Calculated properties

With SevenNet-l3i5 (machine-learned potential), we obtain for Cu$_2$GeMgS$_2$Te$_2$ [C2] an E$_f$ of -0.42 eV atom⁻¹. Experiment gives CuO4W (P-1) a formation enthalpy of -1105 kJ/mol (298 K). With r²SCAN, we obtain for CuO$_4$W [P2$_1$/c] an E$_f$ of -1.71 eV atom⁻¹. Calculations on AgPt$_2$Sr$_6$ [P-31m] with r²SCAN yield an E$_f$ of -0.52 eV atom⁻¹. With r²SCAN, we obtain for YNiIrGe2 [P4/nmm] an E$_f$ of -0.81 eV atom⁻¹. Calculations on AsCrS [Pca2$_1$] with r²SCAN yield an E$_f$ of -0.62 eV atom⁻¹. With r²SCAN, we obtain for LuScTe$_2$ [P-3m1] an E$_f$ of -1.32 eV atom⁻¹. Calculations on AsCTa$_3$ [Cmcm] (no spin) with r²SCAN yield an E$_f$ of -0.56 eV atom⁻¹. With LDA, we obtain for BeHg$_4$Te$_5$ [I-4] (remark: doubtful: it includes the strain energy of another functional's geometry) an E$_f$ of -0.18 eV atom⁻¹. With r²SCAN+rVV10, we obtain for InS$_6$Sb$_3$ [R3m] an E$_f$ of -0.37 eV atom⁻¹. With r²SCAN, we obtain for Bi$_3$GaO$_{11}$Sb$_2$ [Pc] an E$_f$ of -1.57 eV atom⁻¹. With HSE06, we obtain for Ta2VSiC4 [P3m1] an E$_f$ of 0.02 eV atom⁻¹. Calculations on Ba$_4$IrSr [C2/c] with r²SCAN yield an E$_f$ of -0.15 eV atom⁻¹. Calculations on Li$_3$Rb$_3$S$_5$TeZn$_3$ [Imm2] with r²SCAN+rVV10 yield an E$_f$ of -1.26 eV atom⁻¹. With AM05, we obtain for PrPt2 [Fd-3m] an E$_f$ of -1.01 eV atom⁻¹. Calculations on KPdHfF7 [Pnna] with r²SCAN yield an E$_f$ of -3.11 eV atom⁻¹. With AM05, we obtain for Nb3Al2 [P4/mbm] (remark: doubtful: it includes the strain energy of another functional's geometry) an E$_f$ of -0.25 eV atom⁻¹. With r²SCAN, we obtain for Al$_2$As$_3$In [Cc] an E$_f$ of -0.54 eV atom⁻¹. Calculations on CaGe$_4$Rh$_6$ [P-6m2] with r²SCAN yield an E$_f$ of -0.70 eV atom⁻¹. With r²SCAN, we obtain for LaNO$_5$SrTi$_2$ [Pc] an E$_f$ of -3.21 eV atom⁻¹. With r²SCAN, we obtain for PtSn$_2$Sr [Immm] an E$_f$ of -0.80 eV atom⁻¹. Calculations on MgO$_4$Sn$_3$ [P4mm] with r²SCAN+rVV10 (remark: doubtful: it includes the strain energy of another functional's geometry) yield an E$_f$ of -1.70 eV atom⁻¹. Calculations on Sr7CaTa6V2O24 [R32] with r²SCAN yield an E$_f$ of -3.18 eV atom⁻¹. Calculations on C$_6$K$_2$TaZr [Fm-3m] with rSCAN (remark: doubtful: it includes the strain energy of another functional's geometry) yield an E$_f$ of 1.51 eV atom⁻¹. With PBEsol, we obtain for PdTe$_4$Ti [P-3m1] an E$_f$ of -0.50 eV atom⁻¹. Calculations on Ag$_2$La$_8$Ni [C2/m] with r²SCAN yield an E$_f$ of -0.13 eV atom⁻¹. With optPBE-vdW, we obtain for AlCCo$_2$Ru [P4/mmm] an E$_f$ of -0.21 eV atom⁻¹. With r²SCAN, we obtain for Ba2MgH6 [P-3m1] an E$_f$ of -0.57 eV atom⁻¹. Calculations on Ga$_2$PbPt$_2$ [P6$_3$/mmc] with r²SCAN yield an E$_f$ of -0.52 eV atom⁻¹. With r²SCAN, we obtain for Ba$_2$Ge$_3$Pd$_4$Sb [P-4m2] an E$_f$ of -0.71 eV atom⁻¹. With optB88-vdW, we obtain for ordered Ba$_{0.75}$Ca$_{0.25}$S [Pmma] (remark: doubtful: it includes the strain energy of another functional's geometry) an E$_f$ of -2.47 eV atom⁻¹. With PET-MAD-S 1.6 (machine-learned potential), we obtain for Au$_2$InPt [I4/mmm] an E$_f$ of -0.23 eV atom⁻¹. Measurements on AuSn2 (ε, Pbca) find a formation enthalpy of -42.43 kJ/mol, or -0.1466 eV/atom (273 K). With r²SCAN-L, we obtain for AuSn$_2$ [R-3m] an E$_f$ of -0.01 eV atom⁻¹.